r2SCAN+D3(BJ)-ATM predicts that AsP₃O₄F₄ [P1] has a unit cell volume of 191.6 Å³, a number of atoms in the cell of 12 and a volume per atom of 15.97 Å³.

r2SCAN gives Li₂B₂Se₅ [C2/c] a cell volume V of 669.2 Å³ and a number of atoms in the cell of 36.

r2SCAN+rVV10 predicts that cubic dirubidium selenide has a cell volume V (Z = 4) of 508.1 Å³ and a volume per atom of 42.34 Å³.

r2SCAN+D3(BJ) predicts that LuSnSbO₆ [P312] has a unit cell volume (9 atoms) of 113.4 Å³.

r2SCAN predicts that barium hydride nitride [P-3m1] has a unit cell volume of 92.16 Å³, a number of formula units Z of 1 and a volume per atom of 23.04 Å³.

PET-OMAD-S (machine-learned potential) predicts that Pt₇Al [Fm-3m] has a unit cell volume (Z = 4) of 473.5 Å³.

r2SCAN gives AuAgIn [I4mm] a unit cell volume (Z = 2) of 115.2 Å³.

r2SCAN predicts that KMgBiH₆ [P3m1] has a unit-cell volume of 144.7 Å³ and a number of atoms in the cell of 9.

optB86b-vdW gives SnH4 [C2/c] a unit cell volume of 311.0 Å³ and a number of atoms in the cell of 20.

SCAN+rVV10 predicts that ZrAuGa [P63mc] has a unit cell volume of 108.3 Å³ and a number of atoms in the cell of 6.

LDA gives barium hexafluoroiridate(IV) [R-3m] a unit cell volume (hexagonal axes) of 327.2 Å³ and a number of atoms in the cell of 24.

HSE06 predicts that MgO [Pm-3m] has a volume of the conventional unit cell of 17.97 Å³ and a number of formula units Z of 1.

HSE06 predicts that ScNiC2 [P4/nmm] has a cell volume V of 80.71 Å³ and a number of formula units Z of 2.

PET-OMAD-S (machine-learned potential) gives Au₃NbSe₂S₂ [Cmm2] a unit cell volume of 420.7 Å³, a number of atoms in the cell of 16 and a volume per atom of 26.30 Å³.

PET-MAD-S 1.6 (machine-learned potential) predicts that Li₄AgBr₅ [R-3m] has a conventional cell volume (hexagonal axes) of 638.5 Å³ and a number of formula units Z of 3.

LDA predicts that Sc₃SiO [P4/mbm] has a unit-cell volume (10 atoms) of 152.2 Å³.

EAM (force field) predicts that Fe5Co6Pt2Cu [P4mm] has a volume of the conventional unit cell (14 atoms) of 161.5 Å³ and a volume per atom of 11.54 Å³.

r2SCAN+rVV10 predicts that C₁₂H₁₂BiCl₃N₂ [P-1] has a unit cell volume of 725.4 Å³ and a number of atoms in the cell of 60.

r2SCAN predicts that CaAg₃ [P6₃/mmc] has a volume of the unit cell (Z = 2) of 166.4 Å³.

r2SCAN gives VWCP [R3m] a volume of the conventional unit cell (hexagonal axes) of 145.0 Å³ and a number of formula units Z of 3.

r2SCAN gives CoPd₅ [Cmmm] a conventional cell volume (12 atoms) of 173.8 Å³ and a volume per atom of 14.48 Å³.

RPBE predicts that TaRuIrCo [Pmmm] has a cell volume V of 57.20 Å³, a number of formula units Z of 1 and a volume per atom of 14.30 Å³.

PBEsol gives In₂Al₂PAs₃ [P-4m2] a unit-cell volume of 198.1 Å³ and a number of formula units Z of 1.

PET-OMAD-S+D3(BJ) (machine-learned potential) predicts that Cs₂SnCl₂I₂ [I4/mmm] has a cell volume of 542.1 Å³ and a number of atoms in the cell of 14.

PBE gives Na2PNbS6 [R3] a cell volume (hexagonal axes) of 779.1 Å³ and a number of formula units Z of 3.

LDA predicts that TlTaF6 [Fm-3m] has a conventional cell volume (Z = 4) of 773.6 Å³.

PBE gives Sc₃InBN₅ [R3m] a cell volume (hexagonal axes, 30 atoms) of 319.0 Å³.

r2SCAN gives magnesium germanium nitride [R-3m] a unit cell volume (hexagonal axes) of 167.0 Å³, a number of formula units Z of 3 and a volume per atom of 13.92 Å³.

GFN1-xTB (tight binding) predicts that In₄NP₃ [P3m1] has a unit cell volume of 195.4 Å³ and a number of atoms in the cell of 8.

r2SCAN predicts that rock-salt zinc(II) sulfide [Fm-3m] has a unit-cell volume of 129.8 Å³ and a number of formula units Z of 4.

r2SCAN+rVV10 predicts that Cs6Cd2O5 [C2/m] has a unit cell volume (Z = 2) of 695.8 Å³ and a volume per atom of 26.76 Å³.

MACE-MPA-0 (machine-learned potential) gives Ir₂Co₂PbGeO₁₂ [P31m] a unit cell volume (Z = 1) of 202.2 Å³.